r2SCAN gives Cu2HgSiTe2S2 [C2, monoclinic] (remark: signs depend on the cell's orientation) a piezoelectric coefficient d14 of 2.5 pC/N, a piezoelectric coefficient d16 of 3.8 pC/N, a piezoelectric coefficient d21 of 3.2 pC/N, a piezoelectric coefficient d22 of 2.1 pC/N, a piezoelectric coefficient d23 of -1.8 pC/N and a piezoelectric coefficient d25 of -4.3 pC/N.
r2SCAN gives LiLa(CN2)2 [P21/m, monoclinic] (at 300 K) a 3rd-order/2nd-order force ratio in percent for thermal displacements with classical statistics of 16.
HSE06+SOC predicts that n-type carriers in Y4O4S3 [Amm2, orthorhombic] has a Seebeck coefficient S at T = 900 K and doping concentration 1e+18 cm⁻³ of -654 uV/K, a Seebeck coefficient S at T = 900 K and doping concentration 1e+19 cm⁻³ of -456 uV/K, a Seebeck coefficient S at T = 900 K and doping concentration 1e+20 cm⁻³ of -263 uV/K and a Seebeck coefficient S at T = 900 K and doping concentration 1e+21 cm⁻³ of -96 uV/K.
r2SCAN gives Ta2Ni3Ge [P63/mmc, hexagonal] a magnitude of m_s(Ta) with SOC of 0.46 μ_B, a magnitude of m_s(Ni) with SOC of 0.59 μ_B and a total spin moment M_spin with spin–orbit coupling (SOC) of 2.94 μB per formula unit.
r²SCAN+rVV10 gives Cu2SnGeO6 [Pmm2, orthorhombic] a DOS near E_F (about ±0.4 eV) of 0.361 states/eV per atom.
r²SCAN+rVV10 predicts that Y2SiP [Cmcm, orthorhombic] has a modulus of elasticity in shear of 61 GPa and a Young's modulus (Y) of 150 GPa.
r2SCAN gives CsPdF3 [Pm-3m, cubic] (at 300 K) a phonon thermal conductivity (κ_ph) of 3.2 W/mK, an isotopically pure lattice thermal conductivity of 3.2 W/mK, a lattice thermal conductivity including grain-boundary scattering (100 nm grains) of 2.7 W/mK, a thermal diffusivity α (lattice only) of 1.4 mm²/s, a ρc_v of 2.28 MJ/(m³ K) and a heat-capacity-weighted anharmonic linewidth (% of frequency) of 3.1.
r2SCAN predicts that Mg4Au3Sn [R-3m] has an optical reflectivity R at 450 nm of 82 %, an optical reflectivity R at 550 nm of 87 %, an optical reflectivity R at 633 nm of 88 % and an optical reflectivity R at 650 nm of 88 %.
r²SCAN+rVV10 gives the Mo2C(101) (Pbcn)/CaAgP(0001) (P-62m) interface a minimum atom–atom distance between film and substrate of 2.31 Å and an interface dipole barrier of 2.09 eV.
PBEsol gives Li2TlPO4 [I-42m] (remark: doubtful) an orientationally averaged effective hole mass (harmonic average) of 0.888 m_e.
r²SCAN+SOC predicts that ScTi2Pd3 [Cmmm] has a magnetocrystalline anisotropy K of 0.024 MJ/m³ and a magnetic anisotropy energy (MAE) of 0.0098 meV per magnetic atom.
HSE06 gives MgCd3S2Te2 [P3m1, trigonal] a computed band-gap energy of 1.0 eV.
r²SCAN+rVV10 gives Sc2HfSb3 [I4/mmm, tetragonal] an ε_1 at 633 nm of 9.0 and an imaginary part of the dielectric function at 633 nm of 13.
r2SCAN predicts that La2Cu3AuGa4 [P-4m2, tetragonal] has a DOS(E_F) (with SOC) of 0.59 per eV per atom.
r²SCAN+rVV10 with HSE06 band edges gives a film of AgMg(110) on ZrO2(210) (polar orthorhombic hafnia type) a Schottky barrier to the conduction band of 1.10 eV.
HSE06+SOC predicts that hole-type charge carriers in BeCdSn2As4 [I-4, tetragonal] has a Seebeck coefficient S at T = 600 K and doping concentration 1e+18 cm⁻³ of 520 uV/K, a Seebeck coefficient S at T = 600 K and doping concentration 1e+19 cm⁻³ of 330 uV/K, a Seebeck coefficient S at T = 600 K and doping concentration 1e+20 cm⁻³ of 172 uV/K and a Seebeck coefficient S at T = 600 K and doping concentration 1e+21 cm⁻³ of 72 uV/K.